First-principles data

| Formula | Space group | Method | Bare plasma frequency ω_pl [eV] | Square root of the mean-square Fermi velocity [×10⁵ m/s] | Resistivity–mean free path product (ρλ) [×10⁻¹⁶ Ω m²] | ω_p,min [eV] | Maximum plasma frequency [eV] | ρ × λ (best axis) [×10⁻¹⁶ Ω m²] |
|---|---|---|---|---|---|---|---|---|
| tetragonal Ba3Rh2O7 | I4/mmm | r2SCAN | 2.91 | 3.10 | 20.0 | 0.12 | 3.57 | 13.3 |